First-principles data

1. tetragonal Ag$_2$InGaSe$_4$ in I$\bar{4}$: DFT-HSE06 cell volume V (16 atoms) 426.9 Å³
2. rhombohedral Zr$_3$Pb$_2$C$_2$ in R$\bar{3}$m: DFT-r2SCAN cell volume V (hexagonal axes) 399.0 Å³, number of atoms in the cell 21
3. PbBi2HfO6 in R3: DFT-r2SCAN cell volume V (hexagonal axes, Z = 3) 470.1 Å³, volume per atom 15.67 Å³
4. RuNiSi4 in R-3m: DFT-PBEsol cell volume V (hexagonal axes) 250.3 Å³, number of atoms in the cell 18
5. Ta5Cu in P4/mmm: DFT (LDA) cell volume V (6 atoms) 97.24 Å³, volume per atom 16.21 Å³
6. rutile TaO$_2$ in P4$_2$/mnm: MACE-MPA-0 (machine-learned potential) cell volume V (Z = 2) 71.71 Å³, volume per atom 11.95 Å³
7. tetragonal Al$_2$BP$_2$As in I$\bar{4}$m2: DFT-r2SCAN cell volume V (Z = 2) 217.4 Å³
8. trigonal GeSi$_7$ in P3m1: DFT-PBEsol cell volume V 163.3 Å³, number of formula units Z 1
9. cubic SnGe$_7$F$_{32}$ in I$\bar{4}$3m: optB86b-vdW cell volume V 1278 Å³, number of formula units Z 2
10. B1 LaTe: DFT-PBE cell volume V (Z = 4) 272.6 Å³
11. L10 NiCu in P4/mmm: EAM (force field) cell volume V (Z = 1) 23.10 Å³, volume per atom 11.55 Å³
12. rhombohedral MgGePAs in R3m: PET-OMAD-S (machine-learned potential) cell volume V (hexagonal axes) 282.8 Å³, number of formula units Z 3
13. monoclinic Fe$_2$Ni$_2$PdAs$_4$ in C2/m: r2SCAN+rVV10 cell volume V 271.6 Å³, number of formula units Z 2
14. cubic PdCd$_3$ in Pm$\bar{3}$m: DFT-PBEsol cell volume V 71.82 Å³, number of formula units Z 1, volume per atom 17.96 Å³
15. rhombohedral Au$_8$Sn$_3$ in R$\bar{3}$c: DFT-r2SCAN cell volume V (hexagonal axes, 132 atoms) 2592 Å³
16. MnCuPtGa in F-43m: DFT-PBE cell volume V 227.5 Å³, number of formula units Z 4
17. trigonal CdTiSb$_2$ in P3m1: DFT-PBE cell volume V (Z = 1) 114.3 Å³
18. PbTiO3 in R3m: DFT-PBEsol cell volume V (hexagonal axes) 184.7 Å³, number of atoms in the cell 15
19. orthorhombic In$_2$AlBN$_4$ in Amm2: DFT-r2SCAN cell volume V 183.7 Å³, number of formula units Z 2
20. tetragonal MgY$_2$ScP in P4/mmm: DFT-r2SCAN cell volume V 141.4 Å³, number of atoms in the cell 5
21. tetragonal Sc$_2$Rh$_3$Au$_3$ in P4mm: r2SCAN+rVV10 cell volume V (8 atoms) 127.9 Å³, volume per atom 15.99 Å³
22. monoclinic C$_{18}$H$_6$Mn$_3$O$_{12}$ in P2$_1$/c: r2SCAN+rVV10 cell volume V 768.3 Å³, number of atoms in the cell 78, volume per atom 9.850 Å³
23. orthorhombic MgScPd$_2$ in Cmmm: DFT-PBEsol cell volume V (Z = 4) 265.2 Å³, volume per atom 16.58 Å³
24. LiMgP in R-3m: r2SCAN+D3(BJ) cell volume V (hexagonal axes) 320.6 Å³, number of atoms in the cell 18
25. Cs2Cd7Te8 in C222: r2SCAN+rVV10 cell volume V (Z = 2) 1204 Å³, volume per atom 35.41 Å³
26. rhombohedral BaPdZnAl in R3m: PET-OMat-S (machine-learned potential) cell volume V (hexagonal axes, 12 atoms) 303.2 Å³
27. SrPbLu2O6 in R3: DFT-r2SCAN cell volume V (hexagonal axes, Z = 3) 433.5 Å³, volume per atom 14.45 Å³
28. trigonal NaInW$_2$O$_8$ in P$\bar{3}$m1: PET-OMat-S (machine-learned potential) cell volume V 204.8 Å³, number of atoms in the cell 12
29. orthorhombic TaNbO$_5$ in Pmn2$_1$: PBE+D3 cell volume V (Z = 2) 196.6 Å³, volume per atom 14.04 Å³
30. orthorhombic Nb$_3$VCN$_2$ in Immm: HSE03 cell volume V 158.8 Å³, number of atoms in the cell 14
31. hexagonal ZrRuAs: DFT-r2SCAN cell volume V 147.7 Å³, number of atoms in the cell 9, volume per atom 16.41 Å³
32. Ga2Al2N3Sb in C2: DFT-PBEsol cell volume V (16 atoms) 226.9 Å³, volume per atom 14.18 Å³